Be12Sb4O21 in P1, #1
functional: a learned potential, harmonic, on a structure that the potential relaxed and DFT didn't
edge ratio ν_high/ν_low of the lowest-lying vibrational band gap predicted by an ML potential (1 for a gapless spectrum): 1.02
zero-point vibrational energy (ZPVE) from a machine-learning interatomic potential: 102.2 meV/atom
MLIP vibrational entropy S_vib at 298 K: 403 J/(mol K)

Sr2In7Ge in P-4m2
functional: r2SCAN meta-GGA
energy above the convex hull: 48 meV/atom
cohesive energy (E_coh): 2.79 eV atom⁻¹
total density of states (TDOS) at EF: 0.21 per eV per atom
γ_bare: 4.8 mJ/(mol K²)
ρ_calc: 6.09 g/cm3

MgPdZn4 in F-43m, #216
functional: r2SCAN meta-GGA
energy above the convex hull: 27 meV/atom
cohesive energy (E_coh): 2.27 eV atom⁻¹
total density of states (TDOS) at EF: 0.18 per eV per atom
γ_bare: 2.52 mJ/(mol K²)
ρ_calc: 7.49 g/cm3

Y4AgS2 in Cmcm, #63
functional: r2SCAN meta-GGA
energy above the convex hull: 1 meV/atom
cohesive energy (E_coh): 5.02 eV atom⁻¹
total density of states (TDOS) at EF: 0.47 per eV per atom
γ_bare: 7.77 mJ/(mol K²)
ρ_calc: 5.12 g/cm3

La4Pd5Pt2 in P2/m
functional: r2SCAN meta-GGA
energy above the convex hull: 30 meV/atom
cohesive energy (E_coh): 5.29 eV atom⁻¹
total density of states (TDOS) at EF: 0.52 per eV per atom
γ_bare: 13.4 mJ/(mol K²)
ρ_calc: 9.90 g/cm3
E_form (SOC): -0.950 eV atom⁻¹

HfFe4In in F-43m, #216
functional: r2SCAN meta-GGA
energy above the convex hull: 32 meV/atom
cohesive energy (E_coh): 4.68 eV atom⁻¹
total density of states (TDOS) at EF: 1.06 per eV per atom
γ_bare: 15.00 mJ/(mol K²)
ρ_calc: 9.89 g/cm3
E_form (SOC): -0.109 eV atom⁻¹

Cr6RhIr5 in Immm, #71
functional: r2SCAN meta-GGA
energy above the convex hull: 9 meV/atom
cohesive energy (E_coh): 5.39 eV atom⁻¹
total density of states (TDOS) at EF: 1.24 per eV per atom
γ_bare: 35.2 mJ/(mol K²)
ρ_calc: 13.99 g/cm3
E_form (SOC): -0.224 eV atom⁻¹

Sr4Ti4O11 in Amm2
functional: r2SCAN meta-GGA
energy above the convex hull: 36 meV/atom
cohesive energy (E_coh): 6.33 eV atom⁻¹
total density of states (TDOS) at EF: 0.21 per eV per atom
γ_bare: 9.5 mJ/(mol K²)
ρ_calc: 4.95 g/cm3

LiGd3S4 in Pm-3m, #221
functional: r2SCAN meta-GGA
energy above the convex hull: 0.0 meV/atom
cohesive energy (E_coh): 5.38 eV atom⁻¹
total density of states (TDOS) at EF: 0.28 per eV per atom
γ_bare: 5.20 mJ/(mol K²)
ρ_calc: 5.89 g/cm3

U2Fe12P7 in P-6, #174
functional: r2SCAN meta-GGA
energy above the convex hull: 13 meV/atom
cohesive energy (E_coh): 4.80 eV atom⁻¹
total density of states (TDOS) at EF: 0.33 per eV per atom
γ_bare: 16.4 mJ/(mol K²)
ρ_calc: 8.89 g/cm3
E_form (SOC): -0.501 eV atom⁻¹

NiAu5 in Amm2, #38
functional: r2SCAN meta-GGA
energy above the convex hull: 88 meV/atom
cohesive energy (E_coh): 3.54 eV atom⁻¹
total density of states (TDOS) at EF: 0.46 per eV per atom
γ_bare: 6.42 mJ/(mol K²)
ρ_calc: 17.41 g/cm3
E_form (SOC): 0.079 eV atom⁻¹

L21 Fe2TiSi
functional: a learned potential, harmonic, at constant volume, on a structure that the potential relaxed and DFT didn't
harmonic heat capacity at 298 K by a learned potential: 84.8 J/(mol K)

Sr2PdScO6 in P21/c, #14
functional: r2SCAN meta-GGA
heat capacity Cv at 50 K: 37 J/(mol K)
heat capacity Cv at 100 K: 95 J/(mol K)
heat capacity Cv at 200 K: 168 J/(mol K)
heat capacity Cv at 298 K: 203 J/(mol K)
heat capacity Cv at 600 K: 235 J/(mol K)
heat capacity Cv at 1000 K: 244 J/(mol K)

Sc8SnSb5 in I-4
functional: r2SCAN meta-GGA
energy above the convex hull: 22 meV/atom
cohesive energy (E_coh): 4.42 eV atom⁻¹
total density of states (TDOS) at EF: 0.46 per eV per atom
γ_bare: 15.3 mJ/(mol K²)
ρ_calc: 5.45 g/cm3
E_form (SOC): -0.973 eV atom⁻¹

ScNi2B in P6222, #180
functional: r2SCAN meta-GGA
energy above the convex hull: 32 meV/atom
cohesive energy (E_coh): 5.45 eV atom⁻¹
total density of states (TDOS) at EF: 0.19 per eV per atom
γ_bare: 1.76 mJ/(mol K²)
ρ_calc: 5.97 g/cm3

CuSn4 in I4/mmm, #139
functional: r2SCAN meta-GGA
energy above the convex hull: 128 meV/atom
cohesive energy (E_coh): 3.26 eV atom⁻¹
total density of states (TDOS) at EF: 0.49 per eV per atom
γ_bare: 5.80 mJ/(mol K²)
ρ_calc: 7.19 g/cm3
E_form (SOC): 0.131 eV atom⁻¹